crystal & symmetry & system & method & remark & result \\
\hline
Rb$_{2}$CuTaSe$_{4}$ & Fddd & vacancy on the Se sublattice, at the allowed chemical potentials that minimize its formation energy & r2SCAN+rVV10 with HSE06 band edges & further charges may be stable & E$_{form}$ at the VBM (q = +1) 1.51 eV; E$_{form}$ at the VBM (q = 0) 2.47 eV \\
K3VO3S & P21/m & S vacancy, in the growth that favours it most & r2SCAN with HSE06 band edges & further charges may be stable & E$_{form}$ at the VBM (q = +2) -1.14 eV; E$_{form}$ at the VBM (q = +1) -1.25 eV; E$_{form}$ at the VBM (q = 0) 1.25 eV \\
La$_{3}$InO$_{6}$ & Cmc2$_{1}$ & Sn replacing In, at the allowed chemical potentials that minimize its formation energy & r2SCAN with HSE06 band edges & - & E$_{form}$ at the VBM (q = +1) -2.52 eV; E$_{form}$ at the VBM (q = -1) 3.97 eV \\
BaCuScTe$_{2}$Se & Cmcm & K replacing Ba, at the allowed chemical potentials that minimize its formation energy & r2SCAN+rVV10 with HSE06 band edges & - & E$_{form}$ at the VBM (q = 0) 0.40 eV; E$_{form}$ at the VBM (q = -1) 0.41 eV \\